HSE06 predicts that InGaB2N4 (I-42m) (+0.8% biaxial strain in the (110) plane) has a calculated direct gap E_g,dir of 3.142 eV.

r²SCAN with HSE06 band edges gives an O monovacancy (VO) in palmierite-type strontium orthophosphate (site 18h at 0.16 0.84 0.57) (remark: further charges may be stable) a (2+/0) defect level above the top of the valence band of 3.12 eV and a (2+/0) defect level below the bottom of the conduction band of 4.32 eV.

r²SCAN+rVV10 gives amorphous Ta21.7Si8O70.3 (remark: a learned potential made the glass) a specific heat capacity in the harmonic approximation at 500 K of 0.402 J g⁻¹ K⁻¹ and a specific heat capacity in the harmonic approximation at 600 K of 0.420 J g⁻¹ K⁻¹.

HSE06 + SOC gives holes in BiTa3O9 (P21/m) a largest ratio of power factor to scattering time at 300 K of 11 ×10¹⁰ W/(m K² s), a largest ratio of power factor to scattering time at 600 K of 20 ×10¹⁰ W/(m K² s) and a largest ratio of power factor to scattering time at 900 K of 24 ×10¹⁰ W/(m K² s).

r²SCAN+rVV10 predicts that Co8Ga7Ni (I4/mmm) (close pair) has a DOS near E_F (about ±0.4 eV) of 0.607 states/eV per atom, a spin polarisation near the Fermi level of -11.42 %, a net spin magnetic moment per cell of 11.95 μ_B and a maximum atom-resolved spin moment of 1.143 μ_B.

HSE06 predicts that Ca6SeS4 (C2/m) has an average distance d_avg from S to the 6 nearest atoms of 2.854 Å and an average distance d_avg from Se to the 6 nearest atoms of 2.920 Å.

r²SCAN gives HfPd5In2 (I4/mmm) an unscreened Drude plasma energy of 3.94 eV, a minimum unscreened plasma energy over polarizations of 3.52 eV, an energy of the lowest plasmon mode of 10.73 eV, a solar absorptance of an opaque sample of 45 %, a luminous transmittance of a 10 nm thick film of 14 % and a width of the hyperbolic region of 0.00 eV.

r²SCAN predicts that LiScO2 (R-3m) has a shear elastic modulus of 70 GPa and an E-modulus of 176 GPa.

HSE06+D3(BJ) gives TiZr2Se3S3 (P1) (remark: doubtful) an electron effective mass m* of 0.47 m0.

In experiments on NaBO2 (R-3c), the formation enthalpy is -975.7 kJ/mol (298 K). B3LYP predicts that NaBO2 (sodium metaborate) (R-3c) has a formation enthalpy of -2.49 eV per atom.

r²SCAN+rVV10 predicts that CuC10N3H9Cl2 (C2) has an average net Bader charge per Cu atom of 1.03 e, an average net Bader charge per C atom of 0.30 e, an average net Bader charge per N atom of -1.33 e, an average net Bader charge per H atom of 0.15 e and an average net Bader charge per Cl atom of -0.66 e.

r²SCAN predicts that Tl3Fe2S4 (Pnma) has an electron effective mass along b of 1.6 m0, an electron effective mass along a of 2.4 m0 and an electron effective mass along c of 9.2 m0.

HSE06 predicts that Na2CoPd2O6 (C2/m) has a max abs(m) in Co atomic spheres of 2.61 μ_B.

r²SCAN + SOC predicts that HfCo4In (F-43m) has a magnetic polarization J (spin only) of 0.89 T.

r²SCAN gives MgRhIr2 (Imma) a mean ε2 over 800–2500 nm (interband only, no Drude term) of 64.

r²SCAN gives LiPdPt6 (Fm-3m) a calculated E_g (with SOC) of 0.00 eV.